Q: What does r²SCAN give for CaY2Cu2 in P4/mbm?
A: The copper electric field gradient (Vzz) is -4.46 ×10²¹ V/m², the EFG asymmetry parameter η at the Cu site is 0.16, the Cu NQCC (absolute value) is 23.7 MHz and the highest-frequency Cu NQR line is 11.9 MHz.

Task: estimate the r²SCAN result for Sr3Zn3Al in C2/m.
Answer: aluminum electric field gradient (Vzz) 1.32 ×10²¹ V/m², EFG asymmetry parameter η at the Al site 0.15, Al NQCC (absolute value) 4.68 MHz and highest-frequency Al NQR line 1.40 MHz

Task: estimate the r²SCAN result for Sr2Ag5Al3 in Ibam.
Answer: strontium electric field gradient (Vzz) 1.73 ×10²¹ V/m², EFG asymmetry parameter η at the Sr site 0.46, Sr NQCC (absolute value) 12.7 MHz and highest-frequency Sr NQR line 2.09 MHz

Task: estimate the r²SCAN result for TiTaN in P3m1.
Answer: titanium electric field gradient (Vzz) -1.58 ×10²¹ V/m², EFG asymmetry parameter η at the Ti site 0.00, Ti NQCC (absolute value) 9.42 MHz, highest-frequency Ti NQR line 2.02 MHz, tantalum electric field gradient (Vzz) -4.41 ×10²¹ V/m² and EFG asymmetry parameter η at the Ta site 0.00